Calculated properties

IrRh2MnO8 [Cmmm] by r2SCAN+U → energy above the ground-state hull 20 meV/atom, DOS at EF 0.33 per eV per atom, γ_band 9.4 mJ/(mol K²), density 7.89 g/cc, formation energy with SOC -1.258 eV atom⁻¹
AlHf3O [Cmcm] by r2SCAN → energy above the ground-state hull 54 meV/atom, cohesive energy per atom 6.41 eV atom⁻¹, DOS at EF 0.47 per eV per atom, γ_band 5.60 mJ/(mol K²), density 11.66 g/cc, formation energy with SOC -1.310 eV atom⁻¹
AgCu3Pd4O12 [Im-3] by r2SCAN+U → energy above the ground-state hull 87 meV/atom, DOS at EF 0.39 per eV per atom, γ_band 18.2 mJ/(mol K²), density 7.38 g/cc
Zn4Au4Mg5 [I4/m] by r2SCAN → energy above the ground-state hull 31 meV/atom, cohesive energy per atom 2.56 eV atom⁻¹, DOS at EF 0.26 per eV per atom, γ_band 8.1 mJ/(mol K²), density 8.38 g/cc, formation energy with SOC -0.407 eV atom⁻¹
Cu2AsSe3 [Fdd2] by r2SCAN → energy above the ground-state hull 60 meV/atom, cohesive energy per atom 3.17 eV atom⁻¹, DOS at EF 0.61 per eV per atom, γ_band 8.64 mJ/(mol K²), density 5.45 g/cc
PtNiGe2 [Pmc21] by r2SCAN → energy above the ground-state hull 9 meV/atom, cohesive energy per atom 4.89 eV atom⁻¹, DOS at EF 0.27 per eV per atom, γ_band 2.56 mJ/(mol K²), density 11.15 g/cc, formation energy with SOC -0.352 eV atom⁻¹
PtCaGe [Pnma] by r2SCAN → energy above the ground-state hull 0.0 meV/atom, cohesive energy per atom 4.86 eV atom⁻¹, DOS at EF 0.41 per eV per atom, γ_band 2.88 mJ/(mol K²), density 8.69 g/cc, formation energy with SOC -0.962 eV atom⁻¹
AuRu2Y4 [R-3m] by r2SCAN → energy above the ground-state hull 69 meV/atom, cohesive energy per atom 5.10 eV atom⁻¹, DOS at EF 0.50 per eV per atom, γ_band 8.26 mJ/(mol K²), density 7.79 g/cc, formation energy with SOC -0.461 eV atom⁻¹
Pd5Al2 [Pnma] by r2SCAN → energy above the ground-state hull 0.0 meV/atom, cohesive energy per atom 4.69 eV atom⁻¹, DOS at EF 0.26 per eV per atom, γ_band 4.34 mJ/(mol K²), density 9.62 g/cc
Pt4Y2P3 [I-4m2] by r2SCAN → energy above the ground-state hull 34 meV/atom, cohesive energy per atom 5.76 eV atom⁻¹, DOS at EF 0.25 per eV per atom, γ_band 5.40 mJ/(mol K²), density 10.96 g/cc, formation energy with SOC -1.169 eV atom⁻¹
PdHo2Ge6 [Amm2] by r2SCAN → energy above the ground-state hull 84 meV/atom, DOS at EF 0.22 per eV per atom, γ_band 4.77 mJ/(mol K²), density 8.17 g/cc
Ga3NbZr4 [I4/mcm] by r2SCAN → energy above the ground-state hull 1 meV/atom, cohesive energy per atom 5.29 eV atom⁻¹, DOS at EF 0.64 per eV per atom, γ_band 12.08 mJ/(mol K²), density 7.17 g/cc
CaNi5Cu7 [Imm2] by r2SCAN → energy above the ground-state hull 36 meV/atom, cohesive energy per atom 4.06 eV atom⁻¹, DOS at EF 0.54 per eV per atom, γ_band 16.6 mJ/(mol K²), density 8.03 g/cc
PdPt3Si4 [Pm] by r2SCAN → energy above the ground-state hull 0.0 meV/atom, cohesive energy per atom 5.63 eV atom⁻¹, DOS at EF 0.23 per eV per atom, γ_band 4.40 mJ/(mol K²), density 11.12 g/cc, formation energy with SOC -0.634 eV atom⁻¹
Al10Cu2La [Fmmm] by r2SCAN → energy above the ground-state hull 40 meV/atom, cohesive energy per atom 3.88 eV atom⁻¹, DOS at EF 0.40 per eV per atom, γ_band 12.2 mJ/(mol K²), density 4.09 g/cc
Sc3IrGa3 [C2/m] by r2SCAN → energy above the ground-state hull 42 meV/atom, cohesive energy per atom 4.74 eV atom⁻¹, DOS at EF 0.52 per eV per atom, γ_band 8.61 mJ/(mol K²), density 6.75 g/cc, formation energy with SOC -0.776 eV atom⁻¹